DFT results

r²SCAN+U run on BaFe₄O₇ (101̄1) (space group P6₃/m), top layer O, then O and Fe finished: outward relaxation of surface O atoms relative to the slab center = -0.03 Å